{"compound": "Mg3Ta6O11", "space_group": "P-3m1", "method": "r²SCAN, harmonic", "upper-to-lower edge frequency ratio of the lowest phonon band gap (r2SCAN, 1 if no gap)": 1, "r2SCAN ZPE [meV atom⁻¹]": 66.4, "DFT (r2SCAN) vibrational entropy at T = 298 K [J/(mol K)]": 358}
{"compound": "Sr2Au2Al", "space_group": "C2/c", "method": "r²SCAN", "hull distance [meV atom⁻¹]": 49, "cohesive energy [eV per atom]": 3.49, "density of states at the Fermi level [per eV per atom]": 0.60, "bare Sommerfeld coefficient [mJ/(mol K²)]": 7.10, "mass per unit volume [g/cm^3]": 7.50, "formation enthalpy with spin-orbit coupling [eV per atom]": -0.702}
{"compound": "Ni3InGa2", "space_group": "P6/mmm", "method": "r²SCAN", "hull distance [meV atom⁻¹]": 0.0, "cohesive energy [eV per atom]": 4.02, "density of states at the Fermi level [per eV per atom]": 0.45, "bare Sommerfeld coefficient [mJ/(mol K²)]": 6.30, "mass per unit volume [g/cm^3]": 8.06}
{"compound": "RhPdO2", "space_group": "R-3m", "method": "PBEsol+DMFT", "γ [mJ/(mol K²)]": 1.880}
{"compound": "MoTa metallic glass (atomic ratio Mo:Ta = 59:41)", "method": "r²SCAN", "remark": "a learned potential made the glass", "density of states at the Fermi level [per eV per atom]": 0.83, "unrenormalized Sommerfeld coefficient γ [×10⁻⁴ k_B/K per atom]": 2.4}
{"compound": "TiMnPt6", "space_group": "P4/mmm", "method": "r²SCAN", "hull distance [meV atom⁻¹]": 0.0, "cohesive energy [eV per atom]": 6.00, "density of states at the Fermi level [per eV per atom]": 0.66, "bare Sommerfeld coefficient [mJ/(mol K²)]": 12.56, "mass per unit volume [g/cm^3]": 17.61, "formation enthalpy with spin-orbit coupling [eV per atom]": -0.725}
{"compound": "pyrite-type MgSe2", "space_group": "Pa-3", "method": "r²SCAN", "lowest zone-centre optic mode frequency (negative when imaginary) [cm-1]": 82.43, "direction-averaged CLTE at 300 K [ppm/K]": 12.58, "mean Gruneisen parameter ⟨γ⟩ (300 K)": 1.218, "CP(T = 300 K) [J/(mol K)]": 71.07, "S(298.15 K) [J/(mol K)]": 99.69}
{"compound": "VNi6Sb", "space_group": "P4/mmm", "method": "r²SCAN", "hull distance [meV atom⁻¹]": 36, "cohesive energy [eV per atom]": 4.53, "density of states at the Fermi level [per eV per atom]": 0.82, "bare Sommerfeld coefficient [mJ/(mol K²)]": 15.52, "mass per unit volume [g/cm^3]": 9.27, "formation enthalpy with spin-orbit coupling [eV per atom]": -0.138}